Task: estimate the PET-OMAD-S (machine-learned potential) result for Zr2HfSiO8 in No. 82.
Answer: volume of the unit cell (Z = 2) 252.9 Å³ and volume per atom 10.54 Å³

Q: What does hybrid DFT (HSE06) give for Al2Ge2O7 in No. 227?
A: The volume of the unit cell is 805.5 Å³ and the number of formula units Z is 8.

Task: estimate the PET-OMat-S (machine-learned potential) result for Co2PtPd2Si5 in P4mm.
Answer: volume of the unit cell 129.1 Å³ and number of formula units Z 1

Q: What does DFT (r2SCAN) give for Sc2Li3S4Cl in No. 166?
A: The volume of the unit cell (hexagonal axes) is 532.2 Å³ and the number of atoms in the cell is 30.